First-principles data

MoSeS in P-3m1, trigonal, temperature: 300 by r2SCAN+rVV10 → κ_lat along the highest-conductivity axis (T = 300 K, r2SCAN+rVV10) 68.4 W/mK, average LTC at 300 K excluding isotope scattering, from r2SCAN Boltzmann transport calculations 53.13 W/mK, four-phonon contribution to the total scattering rate of heat-carrying phonons at 300 K (BTE, r2SCAN) 1.7 %, phonon mean free path at which the normalized cumulative κL reaches 0.5 (BTE with r2SCAN, T = 300 K) 139.7 nm, κL along a at 300 K (BTE, r2SCAN) 68.41 W/mK, phonon thermal conductivity along b at 300 K from r²SCAN Boltzmann transport calculations 68.41 W/mK